First-principles data

Calculations on BaSrAuSb (F-43m) with LDA yield a unit-cell volume of 485.3 Å³ and a number of atoms in the cell of 16.
With PBEsol, we obtain for Sc2RuAg2 (I4/mmm) a unit cell volume of 172.0 Å³ and a number of formula units Z of 2.
Calculations on Zr4Au4AlGa3 (P-43m) with r2SCAN+SOC yield a volume of the unit cell of 245.7 Å³ and a number of formula units Z of 1.
Calculations on Ti<sub>2</sub>O<sub>3</sub> (R-3c) with r²SCAN yield a conventional cell volume (hexagonal axes, Z = 6) of 309.4 Å³.
With r²SCAN, we obtain for Mo<sub>2</sub>GaC MAX phase (P6<sub>3</sub>/mmc) a volume of the unit cell (Z = 2) of 105.9 Å³.
With SG4, we obtain for SrCa<sub>2</sub>Zn<sub>9</sub> (R-3m) a volume of the unit cell (hexagonal axes, 36 atoms) of 667.6 Å³.
Calculations on ScNbGa (P4/nmm) with r²SCAN yield a unit cell volume (6 atoms) of 116.3 Å³ and a volume per atom of 19.38 Å³.
Calculations on Ta<sub>5</sub>C<sub>2</sub>PS<sub>2</sub> (P3m1) with r²SCAN yield a cell volume of 154.9 Å³ and a number of atoms in the cell of 10.
With PET-OMAD-S (machine-learned potential), we obtain for Sc<sub>3</sub>Ta<sub>2</sub> (P3m1) a volume of the unit cell of 203.2 Å³ and a number of formula units Z of 2.
With r²SCAN, we obtain for Pb<sub>2</sub>Cu<sub>2</sub>Sn<sub>2</sub>Se<sub>3</sub>S<sub>2</sub> (C2/m) a volume of the conventional unit cell of 547.1 Å³ and a number of formula units Z of 2.
With MACE-MPA-0 (machine-learned potential), we obtain for Nb2VCr (P4/mmm) a unit cell volume of 61.62 Å³ and a number of formula units Z of 1.
Calculations on MgHfF<sub>6</sub> (Fm-3m) with SCAN yield a unit cell volume of 494.0 Å³, a number of formula units Z of 4 and a volume per atom of 15.44 Å³.